{"compound": "ordered Hf0.5Zr0.5GeO4", "space_group": "Amm2, no. 38", "method": "DFT-PBEsol", "cell volume (24 atoms) [Å³]": 251.9, "volume per atom [Å³]": 10.50}
{"compound": "NiPt5Al2", "space_group": "I4/mmm, no. 139", "method": "EAM (force field)", "cell volume (Z = 2) [Å³]": 231.6, "volume per atom [Å³]": 14.47}
{"compound": "CsSnI2Br perovskite", "space_group": "P4/mmm", "method": "DFT (r2SCAN)", "cell volume [Å³]": 228.3, "number of formula units Z": 1, "volume per atom [Å³]": 45.66}
{"compound": "La6RhCo", "space_group": "R-3, no. 148", "method": "DFT (r2SCAN)", "cell volume (hexagonal axes) [Å³]": 814.2, "number of formula units Z": 3}
{"compound": "Zr2TiCo3Cu6", "space_group": "Fmmm, no. 69", "method": "DFT (r2SCAN)", "cell volume (48 atoms) [Å³]": 621.4, "volume per atom [Å³]": 12.95}
{"compound": "Rb2CdP2O7", "space_group": "P21/c, no. 14", "method": "DFT (r2SCAN)", "cell volume [Å³]": 836.2, "number of formula units Z": 4}
{"compound": "Sr2PdZnSi6", "space_group": "Cm, no. 8", "method": "DFT-PBE", "cell volume [Å³]": 382.4, "number of atoms in the cell": 20, "volume per atom [Å³]": 19.12}
{"compound": "CaGaH5", "space_group": "F-43m, no. 216", "method": "DFT (r2SCAN)", "cell volume (Z = 4) [Å³]": 273.9}
{"compound": "TiSTe", "space_group": "P3m1, no. 156", "method": "PBE+D3(BJ)", "cell volume (Z = 1) [Å³]": 65.15, "volume per atom [Å³]": 21.72}
{"compound": "CrIrSi2", "space_group": "Pmn21, no. 31", "method": "DFT (r2SCAN)", "cell volume (8 atoms) [Å³]": 110.1, "volume per atom [Å³]": 13.76}
{"compound": "Au2AgSb", "space_group": "P-6m2, no. 187", "method": "PET-OMat-S (machine-learned potential)", "cell volume [Å³]": 89.34, "number of atoms in the cell": 4}
{"compound": "MgAgZn", "space_group": "Imma, no. 74", "method": "WC", "cell volume [Å³]": 203.7, "number of formula units Z": 4}
{"compound": "LaMgPdZn2", "space_group": "Imm2, no. 44", "method": "DFT (r2SCAN)", "cell volume [Å³]": 205.9, "number of formula units Z": 2}
{"compound": "Sc4SiTe3", "space_group": "I4/mmm, no. 139", "method": "DFT (r2SCAN)", "cell volume (16 atoms) [Å³]": 390.6}
{"compound": "NiAgAl2", "space_group": "R3m", "method": "EAM (force field)", "remark": "doubtful: it relaxed to a cell whose proportions differ from the given one's by over 8%", "cell volume (hexagonal axes, 12 atoms) [Å³]": 186.1}
{"compound": "SrPdS2", "space_group": "Cmcm, no. 63", "method": "DFT (r2SCAN)", "cell volume (16 atoms) [Å³]": 375.7}
{"compound": "Cr3Si-type Mo3Al", "method": "PBE0", "cell volume (8 atoms) [Å³]": 119.2, "volume per atom [Å³]": 14.90}
{"compound": "Pb4CdSTe4", "space_group": "R-3m, no. 166", "method": "DFT-PBEsol", "cell volume (hexagonal axes, Z = 3) [Å³]": 912.0, "volume per atom [Å³]": 30.40}
{"compound": "Rb8Zr6GeBr20", "space_group": "Fm-3m, no. 225", "method": "r²SCAN+rVV10", "cell volume (Z = 4) [Å³]": 4561}
{"compound": "Li2VNbO6", "space_group": "R-3, no. 148", "method": "SevenNet-l3i5 (machine-learned potential)", "cell volume (hexagonal axes) [Å³]": 309.7, "number of atoms in the cell": 30, "volume per atom [Å³]": 10.32}
{"compound": "LuIr", "space_group": "P63/mmc, no. 194", "method": "hybrid DFT (HSE06)", "cell volume (Z = 2) [Å³]": 86.06, "volume per atom [Å³]": 21.51}
{"compound": "Sc2ZnGe2", "space_group": "P4/mbm, no. 127", "method": "DFT (r2SCAN)", "cell volume [Å³]": 181.0, "number of formula units Z": 2}
{"compound": "Cr3Se4", "space_group": "R-3, no. 148", "method": "DFT (r2SCAN)", "cell volume (hexagonal axes, 42 atoms) [Å³]": 797.1}
{"compound": "CsRbMg2Sb2", "space_group": "P4mm", "method": "vdW-DF3-opt1", "cell volume [Å³]": 203.8, "number of atoms in the cell": 6}